First-principles data

Formula & Space group & System & Method & Result \\
\hline
TaNi2S3 & P21/m & - & r2SCAN+rVV10 & calculated layer band gap 0.00 eV \\
Fr$_3$Mn$_2$Br$_7$ & I4/mmm & - & r2SCAN+U+rVV10 & mean spins with what they induce (Mn) 5 μB \\
ScV2O6 & Cm & - & GW (G0W0@r2SCAN) & distance between the two spins' valence tops 3.14 eV; distance between the two spins' conduction bottoms 0.12 eV; quasiparticle weight at valence top 0.66; quasiparticle weight at conduction bottom 0.68 \\
Na$_2$C$_2$O$_4$N$_8$·3H$_2$O & C2 & - & r2SCAN meta-GGA & energy above hull 477 meV/atom; cohesive energy 4.05 eV/atom; density 1.93 g/cm³ \\
LaPd$_2$H$_3$ & Cc & - & r2SCAN shifted to the HSE06 gap & refractive index at long wavelengths 3.52; electronic permittivity 12.4; refractive index at 589 nm 3.71; birefringence at long wavelengths 0.357; birefringence at 589 nm 1.839; onset of direct absorption at 1 per μm 1.54 eV \\
Ca$_4$Bi$_3$ & I-43d & - & Meep, on r2SCAN & wire-grid extinction ratio at 248 nm 26.1 dB; wire-grid transmittance at 248 nm 47 % \\
Dy$_4$Co$_3$Ga$_{16}$ & P4/mmm & - & r2SCAN meta-GGA & reflectance (450 nm) 57 %; reflectance (550 nm) 57 %; reflectance (633 nm) 58 %; reflectance (650 nm) 58 % \\
vanadium(III) oxyfluoride & P2/m & - & r2SCAN+U & largest atomic moment 1.54 μB; magnetisation 0.00 T; lead of parallel spins over the best other order -67.3 meV per magnetic atom \\
NaO$_2$Br & C2/c & at the lattice parameters of NaO$_2$Cl & r2SCAN meta-GGA & hole mass (harmonic mean over directions) 3.345 m_e \\
C$_{22}$H$_{18}$ & P-1 & - & r2SCAN+rVV10 shifted to the HSE06 gap & refractive index at long wavelengths 1.80; electronic permittivity 3.23; refractive index at 589 nm 1.83; birefringence at long wavelengths 0.209; birefringence at 589 nm 0.245; Abbe number 30 \\
ThMn$_2$Al$_2$ & I4/mmm & - & r2SCAN meta-GGA & density 6.61 g/cm³; energy above competing phases 44 meV/atom; cohesive energy 4.21 eV/atom; states at Fermi level 0.45 per eV per atom \\
ScPdPtSn & F-43m & - & HSE12s+SOC & calculated band gap 0.00 eV \\